| crystal | symmetry | case | method | remark | result |
|---|---|---|---|---|---|
| VNaCl6 | R-3 | - | r2SCAN | - | minimum optical phonon frequency ω_min at the Γ point (imaginary modes negative) 52.14 1/cm |
| Pt5IrTi6 | C2/m | - | r2SCAN | - | minimum titanium–iridium bond distance d_min 2.73 angstrom; minimum titanium–platinum bond distance d_min 2.74 angstrom |
| HfZrSnS6 | Cm | +2% biaxial strain in the (001) plane, other dimensions held | rVV10 | - | strain energy per atom 8.431 meV atom⁻¹; average of the two in-plane principal stresses (tension taken as positive) 2.768 GPa |
| potassium lanthanum sulfide (KLaS2) | R-3m | +3% uniaxial strain along [1-100], other dimensions held | PET-OMat-S (machine-learned potential) | without LO-TO splitting | highest phonon wavenumber at q = 0 (without LO–TO splitting) 227 1/cm |